[a model fitted to full electron-phonon transport (PBEsol, on bands fitted to HSE06's)] zincblende CuI: best power factor with electrons, as a mean over directions, by a model fitted to full matrix elements = 8.7 μW/(cm K²)